We ran r2SCAN on Ca₂YSbO₆ [Pc] and found that its centre of the most intense infrared absorption band is 384 1/cm, its intensity of the strongest infrared line is 730 km/mol, its sum of IR intensities is 7340 km/mol and its maximum polar-mode LO frequency ω_LO is 715 1/cm.